We ran r²SCAN+rVV10 on Tb(0001) [P6_3/mmc] deposited on RbCaF3(100) [Pm-3m] and found that its d_min (film–substrate) is 2.38 Å and its interfacial dipole shift is 3.13 eV.

We ran r²SCAN+rVV10 on TiAl(101) [P4/mmm] deposited on TaP(001) [I4_1md] and found that its d_min (film–substrate) is 2.62 Å and its ΔΦ (TiAl relative to TaP) is -0.143 eV.